1. CaMg3Ir (space group P21/m): DFT-r2SCAN closest Mg–Ir contact distance 2.61 angstrom, closest Ca–Ir contact distance 2.95 angstrom
2. triclinic SnVO(PO4) (space group P-1, triclinic): r2SCAN+U TCW 3.2 K
3. monoclinic ZnSiP (space group C2/m, monoclinic), holes: r2SCAN+SOC (remark: The undoped crystal's own electrons and holes change the coefficient by 10 μV/K or more up to 10¹⁹ per cm³ at 300 K, up to 10²⁰ at 600 K and up to 10²⁰ at 900 K, and the second set's often at heavier doping and lower temperature too. Those values, of which some even have their sign reversed, hang on the overlap, and on giving electrons and holes the same relaxation time. r2SCAN can close a real gap. HSE06 gives these bands a gap of 0.37 eV) S (300 K, doping 1e+18 cm⁻³) -3 uV/K, S (300 K, doping 1e+19 cm⁻³) 69 uV/K, S (300 K, doping 1e+20 cm⁻³) 61 uV/K
4. hexagonal Zr3Ti3CoAs2 (space group P-62m, hexagonal): DFT-r2SCAN optical dielectric constant (real part, 633 nm) 0.44, ε″(633 nm) 17
5. double perovskite barium gadolinium niobate (space group I4/m, tetragonal), (110) slab, O termination above 2 Ba and, on the other side, O termination above GdNbO2: DFT-r2SCAN avg. surface energy γs 1.02 J m-2, height of occupied surface states above the valence-band maximum (VBM) 0.55 eV, average tensile surface stress (τ11 + τ22)/2 1.2 N/m
6. La2Cu2O5 (space group C2/m): r2SCAN and HSE06 electronic dielectric constant 4.81, ionic dielectric constant 11.3, n 2.19, birefringence Δn 0.471, below-gap reflectance 0.140, electronic polarizability 16.9 Å³ per formula unit
7. cubic Zr6AgIn (space group Pm-3, cubic): DFT-PBEsol DOS within ~0.2 eV of EF 0.905 states/eV per atom, GH 55.51 GPa, Hill-averaged Young's modulus 142.6 GPa, stiffness matrix element C11 212.7 GPa, stiffness matrix element C12 58.59 GPa, stiffness matrix element C44 44.46 GPa
8. tetragonal SrPd2As2 (space group I4/mmm, tetragonal): DFT-r2SCAN absolute value of eQV_zz/h at the arsenic nucleus 105 MHz, highest-frequency As NQR line 52.4 MHz
9. Zr2TaSe6 (space group C2/m): r2SCAN+rVV10 elastic stiffness C44 29.0 GPa, elastic stiffness C55 34.0 GPa, elastic stiffness C66 22.9 GPa, elastic stiffness C15 14.9 GPa, elastic stiffness C25 8.0 GPa, elastic stiffness C35 26.1 GPa
10. cubic Rb2KWF6 (space group Fm-3m, cubic): r2SCAN+U E_f -2.9 eV/atom
11. Ca3V10O25 (space group P1): r2SCAN+U shifted to the HSE06 gap calculated absorption onset energy minus bandgap 0.00 eV, photon energy hν at the 10 per micron onset of direct absorption 1.80 eV, linear absorption coefficient (direct transitions, 589 nm) 8.3 per μm, theoretical maximum power conversion efficiency of a 0.5 μm thick solar cell from direct absorption 28.0 %
12. PtTe (space group R-3m): r2SCAN+rVV10 maximum ρλ over the transport axes 16.9 ×10⁻¹⁶ Ω m²